Crystal & Space group & System & Functional & Remark & Result \\
\hline
TaTiCo5Ru & Pmm2 & - & r2SCAN+rVV10 & doubtful: it includes the strain energy of another functional's geometry & formation energy from the elements -0.02 eV per atom \\
Hf2PtS6 & P-3m1 & - & r2SCAN+D3(BJ) & - & formation energy from the elements -1.43 eV per atom \\
tetragonal BaAgSb & I4₁md & - & r2SCAN+rVV10 & - & E_above_hull 48 meV/atom; cohesive energy (E_coh) 3.61 eV per atom; D_calc 6.45 g/cm^3; ΔH_f (incl. SOC) -0.878 eV per atom \\
α-BeI₂ & - & Fe substituting for Be (Fe_Be) & DD-RSH-CAM & - & (+1/0) level relative to the valence band maximum 0.61 eV; (+1/0) level's depth below the conduction band minimum 5.28 eV; (0/-1) level relative to the valence band maximum 5.29 eV; (0/-1) level's depth below the conduction band minimum 0.59 eV \\
hexagonal Nb₃GaC₂ & P6₃/mmc & - & r²SCAN & - & electric field gradient V_zz at Ga -13.6 ×10²¹ V/m²; (V_xx − V_yy)/V_zz at the Ga site 0.00; magnitude of C_Q(Ga) 56.0 MHz; highest ν_NQR(Ga) 28.0 MHz; electric field gradient V_zz at C -0.15 ×10²¹ V/m²; (V_xx − V_yy)/V_zz at the C site 0.00 \\
orthorhombic CaPd₂SbH & Cmcm & - & r²SCAN & - & real part of the dielectric function at 633 nm 2.3; imaginary permittivity ε″ at 633 nm 8.5 \\
orthorhombic Rh₆Ga₅Ge & Cmmm & - & r²SCAN & - & electric field gradient V_zz at Ge -2.62 ×10²¹ V/m²; (V_xx − V_yy)/V_zz at the Ge site 0.25; magnitude of C_Q(Ge) 12.4 MHz; highest ν_NQR(Ge) 2.06 MHz \\
Ge3Si3N8 & R3 & Ga substituting for Ge, 1 in 6 & r²SCAN & - & calculated largest energy gap near the Fermi level 3.436 eV; calculated highest occupied to lowest unoccupied eigenvalue gap 0.000 eV \\
YOF & Pnma & Y vacancy & HSE & further charges may be stable & (+2/+1) level relative to the valence band maximum 1.18 eV; (+2/+1) level's depth below the conduction band minimum 5.47 eV; (+1/0) level relative to the valence band maximum 1.38 eV; (+1/0) level's depth below the conduction band minimum 5.28 eV; (0/-3) level relative to the valence band maximum 1.95 eV; (0/-3) level's depth below the conduction band minimum 4.71 eV \\
ReTe2 & P-1 & - & r2SCAN+rVV10 and r2SCAN & - & electron Fröhlich coupling constant 0.180; electron polaron binding energy E_p 3.9 meV; electron polaron effective mass 0.94 m_e; Fröhlich α (holes) 0.145; hole polaron binding energy 3.1 meV; m_pol (holes) 0.58 m_e \\
monoclinic RhSn & C2/m & - & PBEsol+DMFT & - & calculated bandgap energy 0.00 eV \\
tetragonal K(IF₅)₂(HF₂) & I4/mcm & - & r²SCAN & has imaginary modes; without LO-TO splitting & ω_max(Γ) 1350 1/cm \\
monoclinic Sn₂SBrCl & P2/c & - & r2SCAN + spin-orbit coupling & - & hole-band spin splitting 0.00 meV; valence-band spin-splitting coefficient α 0.00 eV Å; spin splitting of the conduction band 0.00 meV; conduction band spin splitting parameter α_c 0.00 eV Å \\
ScFe2CoC & P4/mmm & - & HLE17 & - & magnetic moment 0.99 Bohr magnetons per atom \\
MnNiIr2 & I-4m2 & - & r2SCAN + spin-orbit coupling & - & local orbital moment on Mn for spin quantisation along the c axis 0.079 μ_B; orbital moment μ_L of Mn for spins parallel to the a axis 0.067 μ_B \\
beta1-K₂ThF₆ & - & - & r²SCAN & - & dE_g/dP 51.2 meV/GPa; calculated dE_g/d ln V -2.50 eV; calculated direct band gap deformation potential ∂E_g,dir/∂ln V -2.21 eV; hydrostatic bulk modulus 48.8 GPa \\